DFT results

AgCl4Li [C2/c] by r2SCAN+rVV10 => nearest neighbours (Ag–Cl) 2.32 Å, nearest neighbours (Li–Cl) 2.52 Å
Pt(NH3)2(OH)Cl·H2O [P2_1/c] by r2SCAN+rVV10 => nearest neighbours (H–O) 0.98 Å, nearest neighbours (N–H) 1.02 Å, nearest neighbours (Pt–O) 2.01 Å, nearest neighbours (Pt–Cl) 2.31 Å